Pd2US4 (palladium uranium sulfide) (I41/a) by DFT-r2SCAN -> U magnetic moment 1.96 μB, S magnetic moment -0.03 μB
W2MoGeC4 (P3m1), biaxially strained by -0.5% in the (11-20) plane by DFT-r2SCAN -> electronic density of states near the Fermi level (within about 0.2 eV) 0.491 states/eV per atom, strain-induced change in total energy 0.662 meV atom⁻¹, mean in-plane normal stress in the tension-positive convention -1.737 GPa
chalcopyrite-type LiPN2 by DFT-r2SCAN -> elastic stiffness C11 280 GPa, elastic stiffness C12 21.8 GPa, elastic stiffness C13 123 GPa, elastic stiffness C33 222 GPa, elastic stiffness C44 166 GPa, elastic stiffness C66 102 GPa
intermetallic RuPt2 (I4/mmm) by DFT-r2SCAN -> real permittivity ε′ at 633 nm -27, optical dielectric constant (imaginary part, 633 nm) 31